Compound	Space group	Functional	Remark	Result
thallium bismuth tungsten oxide (TlBiW$_{2}$O$_{8}$)	I$\bar{4}$	r2SCAN+rVV10	-	crystallographic density D$_{x}$ 8.62 g/cm3; cohesive energy 5.66 eV per atom
orthorhombic Al$_{2}$W$_{3}$O$_{12}$	-	PBE	without LO-TO splitting	highest optical phonon frequency at Γ 1020 1/cm
chalcopyrite AgAlTe$_{2}$	-	a thermal average over PBEsol's bands (fitted to HSE06's, with spin-orbit coupling)	-	conduction-band conductivity mass m*$_{σ}$ based on HSE06 band energies 0.152 m_e; hole conductivity effective mass (HSE06 bands) 0.535 m_e
intermetallic LiAg$_{2}$Cd	Pmmn	r²SCAN	-	average volume per atom 17 Å³/atom